| compound | symmetry | system | method | remark | result |
|---|---|---|---|---|---|
| Mg₀.₂₅Zn₀.₇₅WO₄ | P2/c | substitutionally disordered alloy | hybrid DFT (HSE06) | - | calculated band gap with spin-orbit coupling 4.51 eV; calculated least direct gap 4.56 eV; calculated gap bowing 0.13 eV |
| Zr₃Rh₅ | Cmcm | - | DFT (r2SCAN) | - | interband ε2 (0.5 eV) 69; interband ε2 (0.75 eV) 51; interband ε2 (1 eV) 38; interband ε2 (1.25 eV) 40; interband ε2 (1.5 eV) 33; interband ε2 (2 eV) 24 |
| C10H14N8NiO2 | C2/m | - | r²SCAN+rVV10 | - | electron density of states mass 3.7 m_e; effective density of conduction states at 300 K 1.8e+20 per cm³; distance to the next conduction band of its spin 0.14 eV; distance to the conduction bottom of the other spin 1.28 eV; hole mass 1.9 m_e; hole density of states mass 5.4 m_e |
| ScMgSn₂ | I4/mmm | - | DFT (r2SCAN) | - | bulk modulus 63 GPa |
| CoSnGe | F4̄3m | - | DFT (r2SCAN) | - | nearest neighbours (Co–Ge) 2.55 Å; nearest neighbours (Co–Sn) 2.55 Å |
| Pd₂Zn₁₃ | C2/m | - | DFT (r2SCAN) | - | absorption of a small sphere in water (400 to 700 nm) 11 μm²/μm³; absorption of a small sphere in water (700 to 1350 nm) 2.9 μm²/μm³ |
| Ba₃Sr₃Mo₂N₈ | P2₁2₁2₁ | - | DFT (r2SCAN) | - | hole mass (along a) 5.4 m_e; hole mass (along c) 10 m_e; hole mass (along b) 16 m_e |
| double perovskite LiBa₂ReO₆ | - | - | DFT (r2SCAN) | - | shear modulus 49 GPa; Young's modulus 125 GPa |
| Heusler HfPd₂Sn | - | +0.8% biaxial strain in the (001) plane | DFT (r2SCAN) | - | lowest optical phonon at the zone centre (negative if imaginary) 89.36 cm⁻¹ |
| Lu₂PSe | P6₃/mmc | - | r²SCAN+rVV10 | - | calculated band gap 0.00 eV |
| Mg₆RhIn₂ | P6̄2m | - | DFT (r2SCAN) | - | density of states within about 0.2 eV of the Fermi level 0.313 states/eV per atom |
| La₂Zr₂O₇(110) grown on Lu₂WO₆(001) | - | - | r²SCAN+rVV10 | - | work of separation 1.76 J/m²; shortest distance across 1.90 Å; interface dipole -0.63 eV |
| LaPd2 | P6/mmm | - | DFT (r2SCAN) | - | plasma frequency 4.10 eV; rms Fermi velocity 5.25 ×10⁵ m/s; resistivity times mean free path 16.4 ×10⁻¹⁶ Ω m²; lowest plasma frequency 3.44 eV; highest plasma frequency 4.39 eV; resistivity times mean free path along best axis 13.4 ×10⁻¹⁶ Ω m² |
| Fdd2 Sr3P4(110) on I41/a BaWO4(001) | - | - | r²SCAN+rVV10 with HSE06 band edges | - | valence offset (film less substrate) 4.38 eV; conduction offset (film less substrate) -0.340 eV |
| SrYCuS₃ | Cmcm | - | DFT (r2SCAN) | - | electron effective mass 0.66 electron masses |
| kusachiite (copper bismuth oxide) | - | neutral missing oxygen atom (V_O) | DFT (r2SCAN) | - | change of the net moment by a vacancy 0.00 μB |
| lucabindiite (KAs₄O₆Cl) | - | - | r²SCAN+rVV10 | - | percent change of axes for 1 percent of volume (a) 0.12; percent change of axes for 1 percent of volume (c) 0.75 |
| K₂SnAs₂Se₆ | P3̄ | - | r²SCAN+rVV10 | - | elastic constant (C15) 1.9 GPa |
| Sr₆SnO₈ | Fm3̄m | tin self-interstitial (Snᵢ) | DD-RSH-CAM | further charges may be stable | transition level above valence band (+4/+3) 2.53 eV; transition level below conduction band (+4/+3) 3.16 eV; transition level above valence band (+3/+2) 2.72 eV; transition level below conduction band (+3/+2) 2.97 eV; transition level above valence band (+2/0) 4.83 eV; transition level below conduction band (+2/0) 0.86 eV |
| GaAl3O6 | Cm | temperature: 300, grain: 20 | DFT (r2SCAN) | - | lattice thermal conductivity in its best direction at 300 K by the Boltzmann equation in r2SCAN 36.39 W/(m K); mean lattice thermal conductivity with one isotope of each element at 300 K by the Boltzmann equation in r2SCAN 26.32 W/(m K); share of the heat-carrying phonons' scattering that is by four-phonon collisions at 300 K by the Boltzmann equation in r2SCAN 2.9 %; free path beyond which half of the heat is carried at 300 K by the Boltzmann equation in r2SCAN 68.9 nm; lattice thermal conductivity along a at 300 K by the Boltzmann equation in r2SCAN 18.54 W/(m K); lattice thermal conductivity along b at 300 K by the Boltzmann equation in r2SCAN 36.39 W/(m K) |
| Ag₅In₂Sn | I4/mmm | - | DFT (r2SCAN) | - | unscreened plasma energy of free electrons 7.05 eV; least unscreened plasma energy over polarisations 6.51 eV; lowest plasmon 9.74 eV; plasmonic quality −ε1/ε2 at 633 nm 1.1; sunlight absorbed by an opaque piece 20 %; daylight through a 10 nm film 21 % |
| CaCu₂Ge₂ | I4/mmm | - | r²SCAN+SOC | The undoped crystal's own electrons and holes change the coefficient by 10 μV/K or more up to 10²¹ per cm³ at 300 K, up to 10²¹ at 600 K and up to 10²¹ at 900 K, and the second set's often at heavier doping and lower temperature too. Those values hang on the overlap, and on giving electrons and holes the same relaxation time. r2SCAN can close a real gap | undoped Seebeck coefficient with scattering by density of states (300 K) -2 μV/K; undoped Seebeck coefficient with scattering by density of states (600 K) -3 μV/K; undoped Seebeck coefficient with scattering by density of states (900 K) -6 μV/K |
| MnAlF₅ | Immm | - | DFT (LDA) | - | magnetic moment 0.71 μB per atom |
| Rb₂HgO₂ | I4/mmm | - | DFT (r2SCAN) | - | quadrupole coupling size (O) 8.76 MHz; highest NQR line (O) 2.63 MHz |